First-principles data

| Crystal | Symmetry | Theory | In-projected mean phonon frequency [cm^-1] | As-projected mean phonon frequency [cm^-1] | P-projected mean phonon frequency [cm^-1] |
|---|---|---|---|---|---|
| ordered InAs0.75P0.25 | #25 | r2SCAN+rVV10 | 121 | 175 | 284 |